DFT results

r2SCAN+rVV10 with HSE06 band edges predicts that a N-on-S substitution (NS) in MgCd3S4 [P-43m, No. 215] has a ZPL energy for electron capture by the 0 charge state of 1.88 eV.

r2SCAN with HSE06 band edges gives a vacant Ge site (VGe) in olivine Mg2GeO4 (remark: further charges may be stable) a ZPL for capture of a valence-band hole (initial charge state -2) of 2.85 eV, a reorganisation energy λ for hole capture by a centre of charge -2 of 1.02 eV, a PL band maximum ħω_max for radiative capture of a VBM hole in charge state -2 of 1.82 eV and a full width at half maximum of the emission band at 300 K for hole capture at charge -2 of 0.60 eV.